## CTi2 (P-3m1)
GFN1-xTB (tight binding) results
unit cell volume (Z = 1): 38.02 Å³
volume per atom: 12.67 Å³

## AcLuTe3 (Cmcm)
r²SCAN+rVV10 results
volume of the unit cell (20 atoms): 679.3 Å³